Calculated properties

N6Na3TiU2 [C2/m] | r²SCAN | elastic constant C46: -15.2 GPa
Cu2MgS8Sn3 [R-3m] | r²SCAN | elastic constant C11: 147 GPa | elastic constant C12: 54.1 GPa | elastic constant C13: 37.9 GPa | elastic constant C33: 107 GPa | elastic constant C44: 30.6 GPa | elastic constant C14: 11.4 GPa
Ca3LiO6Os [R-3c] | r²SCAN | elastic constant C11: 191 GPa | elastic constant C12: 87.8 GPa | elastic constant C13: 57.8 GPa | elastic constant C33: 219 GPa | elastic constant C44: 65.6 GPa | elastic constant C14: 1.8 GPa
InO8P2Y [I-4m2] | r²SCAN | elastic constant C11: 263 GPa | elastic constant C12: 33.3 GPa | elastic constant C13: 114 GPa | elastic constant C33: 391 GPa | elastic constant C44: 74.8 GPa | elastic constant C66: 20.4 GPa
AuGe2Se2 [C2/m] | r2SCAN+rVV10 (remark: elastically unstable) | elastic constant C11: 31.6 GPa | elastic constant C12: 17.9 GPa | elastic constant C13: 20.0 GPa | elastic constant C22: 117 GPa | elastic constant C23: 21.1 GPa | elastic constant C33: 80.5 GPa
C7H9Cl4Hg2NO [P-1] | r2SCAN+rVV10 | elastic constant C11: 22.3 GPa | elastic constant C12: 13.8 GPa | elastic constant C13: 11.1 GPa | elastic constant C22: 29.8 GPa | elastic constant C23: 12.1 GPa | elastic constant C33: 23.3 GPa
BaPdSi2Sn [I4mm] | r²SCAN | elastic constant C11: 121 GPa | elastic constant C12: 55.6 GPa | elastic constant C13: 49.8 GPa | elastic constant C33: 113 GPa | elastic constant C44: 46.1 GPa | elastic constant C66: 38.0 GPa
ordered Ga0.5Al1.5O3 [P-1] | r²SCAN | elastic constant C45: -0.1 GPa | elastic constant C46: -11.2 GPa | elastic constant C56: 0.0 GPa
Bi2CdSn [I-42d] | r2SCAN+rVV10 | elastic constant C11: 46.3 GPa | elastic constant C12: 29.3 GPa | elastic constant C13: 31.2 GPa | elastic constant C33: 49.9 GPa | elastic constant C44: 19.9 GPa | elastic constant C66: 19.5 GPa
Hf3Zr6O [Cmc21] | r²SCAN | elastic constant C11: 196 GPa | elastic constant C12: 76.2 GPa | elastic constant C13: 67.7 GPa | elastic constant C22: 197 GPa | elastic constant C23: 66.7 GPa | elastic constant C33: 208 GPa
Mo6RbSe7 [R-3] | r²SCAN | elastic constant C11: 38.3 GPa | elastic constant C12: 22.5 GPa | elastic constant C13: 27.3 GPa | elastic constant C33: 115 GPa | elastic constant C44: 21.1 GPa | elastic constant C14: 4.7 GPa
CrF4Sr [I4/mcm] | r2SCAN+U | elastic constant C11: 97.4 GPa | elastic constant C12: 52.2 GPa | elastic constant C13: 56.4 GPa | elastic constant C33: 133 GPa | elastic constant C44: 31.5 GPa | elastic constant C66: 33.7 GPa
PPd5Sc [P4/mmm] | r²SCAN | elastic constant C11: 240 GPa | elastic constant C12: 160 GPa | elastic constant C13: 117 GPa | elastic constant C33: 270 GPa | elastic constant C44: 53.6 GPa | elastic constant C66: 92.6 GPa
Ga2Ni6Sc3 [Im-3m] | r²SCAN | elastic constant C11: 192 GPa | elastic constant C12: 90.1 GPa | elastic constant C44: 89.5 GPa
C16H14O10 [P-1] | r2SCAN+rVV10 | elastic constant C24: 0.6 GPa | elastic constant C25: -2.1 GPa | elastic constant C26: -3.4 GPa | elastic constant C34: 13.4 GPa | elastic constant C35: -1.6 GPa | elastic constant C36: -7.8 GPa
O9P3Sb [Cc] | r²SCAN | elastic constant C11: 83.1 GPa | elastic constant C12: 24.1 GPa | elastic constant C13: 29.9 GPa | elastic constant C22: 55.6 GPa | elastic constant C23: 36.7 GPa | elastic constant C33: 91.2 GPa
PtY2Zn [P21/m] | r²SCAN | elastic constant C44: 40.6 GPa | elastic constant C55: 16.8 GPa | elastic constant C66: 36.0 GPa | elastic constant C15: 7.9 GPa | elastic constant C25: 0.5 GPa | elastic constant C35: -2.1 GPa
Ca2Ge2Rh [C2/m] | r²SCAN | elastic constant C46: 0.4 GPa
ZrGeTeSe3 [Cmc21] | r2SCAN+rVV10 and r2SCAN | elastic constant C11: 108 GPa | elastic constant C12: 14.2 GPa | elastic constant C13: 14.6 GPa | elastic constant C22: 28.0 GPa | elastic constant C23: 17.0 GPa | elastic constant C33: 75.4 GPa
As26Ga27N [F-43m] | r²SCAN | elastic constant C11: 119 GPa | elastic constant C12: 51.5 GPa | elastic constant C44: 61.2 GPa
GaNa6P3 [P-1] | r²SCAN | elastic constant C24: 0.5 GPa | elastic constant C25: -3.5 GPa | elastic constant C26: -0.8 GPa | elastic constant C34: 0.0 GPa | elastic constant C35: 0.0 GPa | elastic constant C36: -0.1 GPa
C7H4OCl2 [P21] | r2SCAN+rVV10 | elastic constant C11: 16.5 GPa | elastic constant C12: 7.7 GPa | elastic constant C13: 7.6 GPa | elastic constant C22: 32.2 GPa | elastic constant C23: 14.1 GPa | elastic constant C33: 17.2 GPa
Co3Ni [P21/m] | r²SCAN | elastic constant C11: 385 GPa | elastic constant C12: 125 GPa | elastic constant C13: 174 GPa | elastic constant C22: 437 GPa | elastic constant C23: 130 GPa | elastic constant C33: 374 GPa
B4Mn2Mo3Ti [Amm2] | r²SCAN | elastic constant C44: 162 GPa | elastic constant C55: 229 GPa | elastic constant C66: 227 GPa